DFT results

LiTaTeO6 [R3] was studied in r²SCAN+rVV10, where its unit-cell volume (hexagonal axes) equals 301.6 Å³ and its number of formula units Z equals 3.
Within AM05, cubic antiperovskite Ca3OSn is found to have a unit cell volume (5 atoms) of 110.2 Å³ and a volume per atom of 22.03 Å³.